Computed values

At the DFT-LDA level, the (001) surface of CaCoF4 (space group I41/a) (5.5 Å film) (remark: doubtful: it includes the strain energy of another functional's geometry) shows a specific surface energy of 0.73 J/m2.

At the r2SCAN+rVV10 level, the (102) surface of BaSiSb2 (space group I-42d) shows a specific surface energy of 0.58 J/m2.